BaCaAu3 (space group Cmcm) was studied in DFT-r2SCAN, where its average QTAIM charge of Ba equals 1.36 e, its average QTAIM charge of Ca equals 1.42 e and its average QTAIM charge of Au equals -0.93 e.
SrGa2S4 (strontium gallium sulfide) (space group Fddd) (structure relaxed at the r²SCAN level) was studied in PBEsol-1/2, where its computed band gap equals 4.10 eV. Experimentally, it has a band gap of 4.4 eV (orthorhombic).
LiAuGa2S4 (space group I-4) was studied in DFT-HSE06, where its computed smallest direct band-gap energy Eg,dir equals 2.56 eV, its computed band gap in the presence of spin-orbit coupling equals 2.44 eV and its computed SOC-corrected minimum direct gap equals 2.47 eV.
Within DFT-r2SCAN, Sr3Ga3SbSi2O14 (space group P321) (T = 300 K) is found to have a lattice thermal conductivity (κl) along [100] of 1.6 W/(m K), a phonon thermal conductivity along b of 1.6 W/(m K) and a lattice thermal conductivity along the c axis of 2.7 W/(m K).
B on S's site in CaB4S7 (space group Pmn21) (site 4b at 0.24 0.84 0.51, in the growth that favours it most) was studied in r²SCAN with HSE06 band edges (remark: further charges may be stable), where its defect formation energy with EF halfway between the VBM and CBM equals 2.16 eV.
Within DFT-r2SCAN, Ba3CdTe2O9 (space group P-3m1) is found to have a solar absorptivity of the opaque material of 73 %, a visible light transmittance of a 10 nm film of 85 %, a hyperbolic window width of 0.00 eV and an average imaginary part of the interband relative permittivity (800–2500 nm) of 9.3.
Gd3In5O12 (space group Ia-3d) was studied in r²SCAN (on a learned potential's structures, which DFT didn't relax again where its forces were small, with any size correction from that potential's own relaxations) (remark: here with no correction for the supercell's size), where its 3D O vacancy migration barrier equals 0.46 eV.
LiMn2Pd3 (space group Pmmm) was studied in DFT-r2SCAN, where its ΔEf equals -0.49 eV/atom.